Crystal & Symmetry & Theory & Result \\
\hline
K2BeO2 & P21/c & r2SCAN+rVV10 & cell volume V (20 atoms) 311.0 Å³ \\
Li$_4$CaAs$_2$ & R$\bar{3}$m & r2SCAN+rVV10 & cell volume V (hexagonal axes) 373.0 Å³; number of formula units Z 3; volume per atom 17.76 Å³ \\
niobium diarsenide & I4/mmm & PBE+D3(BJ) & cell volume V (6 atoms) 97.22 Å³; volume per atom 16.20 Å³ \\
TiPd$_3$Al & Cmcm & DFT (r2SCAN) & cell volume V 296.8 Å³; number of atoms in the cell 20; volume per atom 14.84 Å³ \\
K$_2$BaMo$_2$O$_8$ & R$\bar{3}$m & DFT (PBEsol) & cell volume V (hexagonal axes) 658.9 Å³; number of atoms in the cell 39 \\
PtRuGeSi & Pmc2$_1$ & MACE-MPA-0 (machine-learned potential) & cell volume V (8 atoms) 121.9 Å³ \\
Na$_3$Ni$_2$AlO$_6$ & C2/m & r2SCAN+U & cell volume V 232.6 Å³; number of atoms in the cell 24; volume per atom 9.690 Å³ \\
PdNb$_2$O$_6$ & C2/m & DFT (r2SCAN) & cell volume V 226.3 Å³; number of atoms in the cell 18 \\
K$_2$NbO$_3$(OH) & P2/c & DFT (r2SCAN) & cell volume V (Z = 4) 429.4 Å³ \\
rubidium metaborate & R$\bar{3}$c & r2SCAN0 & cell volume V (hexagonal axes) 1148 Å³; number of formula units Z 18; volume per atom 15.95 Å³ \\
LaNiSi & I41md & hybrid DFT (HSE06) & cell volume V (Z = 4) 243.7 Å³ \\
AgTeO$_3$ & P2$_1$/m & DFT (r2SCAN) & cell volume V (20 atoms) 275.4 Å³ \\